Ba₂MgIrO₆ [Fm3̄m] by r2SCAN => energy gain of the lowest magnetic state found (collinear or noncollinear) over the trial's own order 0.0 meV per magnetic atom, non-collinear energy gain ΔE at fixed cell and atomic positions 0.0 meV per magnetic atom, noncollinear (NCL) energy gain ΔE vs. the lowest collinear (CL) state 0.0 meV per magnetic atom, stabilisation energy of non-coplanar magnetic order with respect to the lowest-energy planar or collinear order 0.0 meV per magnetic atom, energy of the FM state above the lowest magnetic order (collinear or noncollinear) 66 meV per magnetic atom, magnetization allowing for noncollinear spins 0.00 T